Simulation summary

Crystal & Space group & Case & Method & Result \\
\hline
Cs6 Fe2 O5 & C2/m & - & r²SCAN & avg. spin mag. moment per Fe (own + induced) 3.88 μ_B \\
K3 S4 Sb1 & I-43m & - & r2SCAN and r2SCAN+rVV10 & electronic dielectric constant 3.80; vibrational part of the static dielectric constant 3.55; index of refraction 1.95; double refraction 0.000; R (below E_g) 0.104; electronic polarizability 25.8 Å³ per formula unit \\
beta-Nb3Cl8 & R-3m & - & HSE & largest sphere-integrated Nb moment magnitude 0.17 μ_B \\
N5 Sc3 Y2 & C2/m & - & r²SCAN & formation enthalpy -2.05 eV atom⁻¹ \\
C6 Si3 V1 W2 & P3m1 & - & PET-MAD-S 1.6 (machine-learned potential) & Voigt–Reuss–Hill shear modulus 106.4 GPa; E_VRH 275.8 GPa; elastic stiffness constant C11 369.2 GPa; elastic stiffness constant C12 130.2 GPa; elastic stiffness constant C13 140.5 GPa; elastic stiffness constant C33 481.2 GPa \\
Ni1 O12 Ru3 Sr4 & Im-3m & - & r2SCAN+U & volume 12.1 Å³/atom \\
Ba1 Pd3 Sn2 & P6mm & (20-21) slab & r²SCAN & specific surface energy 0.73 J/m2 \\
Al2S3 & C2/m & - & r²SCAN & electron effective mass for density of states calculations 0.89 m_e; effective density of states in the conduction band at room temperature 2.1e+19 cm⁻³; energy separation to the next conduction band 1.20 eV; effective mass of a hole (m*_h) 1.3 m_e; m_h* (DOS) 5.7 m_e; effective valence band density of states (300 K) 3.5e+20 cm⁻³ \\